CdHfO3 (Cmcm) by DD-r2SCANH -> calculated direct gap E_g,dir 5.084 eV
KNO3-III by hybrid DFT (HSE06) -> calculated direct gap E_g,dir 5.117 eV
monoclinic Hf2PtSe4Te2 (Cm, no. 8) by HSE12 -> calculated direct gap E_g,dir 1.229 eV
C16H22O8 (P-1), at 2 GPa by GW (G0W0@r2SCAN) -> calculated direct gap E_g,dir 5.228 eV
GaAs5Se6Te3 (P3m1), +3% biaxial strain in the (0001) plane, other dimensions held by GW (G0W0@HSE06) (remark: doubtful: the result may have an error that comes from the set-up or the analysis) -> calculated direct gap E_g,dir 0.783 eV
tetragonal ordered Sn0.5Si6.5Pb (P-42m, no. 111), +2.4% (001) biaxial strain, out-of-plane dimension fixed by M06-SX -> calculated direct gap E_g,dir 0.297 eV
monoclinic GaN3Sc2 (C2/m, no. 12), same cell size and shape as Sc2InN3 by hybrid DFT (HSE06) -> calculated direct gap E_g,dir 2.149 eV
15R-SZn, [1-100], [11-20] shear strain component = +1.5% by DFT (PBEsol) -> calculated direct gap E_g,dir 2.107 eV; vs expt.: unstrained SZn (zinc blende, F-43m): band gap 3.68 eV (direct, bulk)
tetragonal zircon BiO4V, under biaxial strain of +0.8% in the (001) plane by WC -> calculated direct gap E_g,dir 2.575 eV
rhombohedral BrNSn (R-3m, no. 166) by DSH -> calculated direct gap E_g,dir 2.006 eV
orthorhombic Al2In2NSb3 (Amm2, no. 38) by hybrid DFT (HSE06) -> calculated direct gap E_g,dir 0.774 eV
monoclinic Al2As4Ba2Mg(010) slab (C2/m, no. 12), slab thickness = 4.0 Å by HSE12 -> calculated direct gap E_g,dir 2.168 eV
rhombohedral CaO6PdSb2 (R3, no. 146) by hybrid DFT (HSE06) -> calculated direct gap E_g,dir 2.132 eV
orthorhombic Ba2O7Ta2 (Imma, no. 74), [001], [010] shear strain component = +1.2% by GW (G0W0@HSE06) -> calculated direct gap E_g,dir 5.236 eV
monoclinic AgCaSe4SrY (P2/m, no. 10) by DFT (PBEsol) -> calculated direct gap E_g,dir 1.144 eV
tetragonal InKTe2 (I-4m2, no. 119) by evGW0@r2SCAN -> calculated direct gap E_g,dir 2.083 eV
CBrN (P4/nmm), at 0.5 GPa by PBEsol+D3(BJ) -> calculated direct gap E_g,dir 5.165 eV
1T-PtS2, [1-100], [0001] shear strain component = +1.5% by HSE06+D3 -> calculated direct gap E_g,dir 1.644 eV, strain energy per atom 0.283 meV atom⁻¹, shearing stress 0.325 GPa
trigonal Al2InP3 (P3m1, no. 156), under biaxial strain of -0.5% in the (0001) plane by MVS -> calculated direct gap E_g,dir 3.058 eV
Cs2MgCdBr6 (Fm-3m) by hybrid DFT (HSE06) -> calculated direct gap E_g,dir 2.717 eV
orthorhombic CdS3Zn2 (Cmc2_1, no. 36) by DFT (PBEsol) -> calculated direct gap E_g,dir 1.694 eV
tetragonal Cs2I4Se (I4/mmm, no. 139), +2.4% (001) biaxial strain, out-of-plane dimension fixed by DD-RSH-CAM -> calculated direct gap E_g,dir 3.792 eV
orthorhombic ordered Cd0.5Hg0.5S (Pna2_1, no. 33), +1.5% (001) biaxial strain, out-of-plane dimension fixed by DD-r2SCANH+SOC -> calculated direct gap E_g,dir 1.459 eV
cubic BaCaO6RaW (F-43m, no. 216) by DD-RSH-CAM -> calculated direct gap E_g,dir 5.518 eV